With DFT-r2SCAN, we obtain for intermetallic La5Ag3 (space group P4/mmm, No. 123) a cell volume (Z = 1) of 245.0 Å³ and a volume per atom of 30.62 Å³.